## BaTiO3 (Amm2)
r²SCAN results
distance from Ba to its farthest first-shell neighbor: 2.978 Å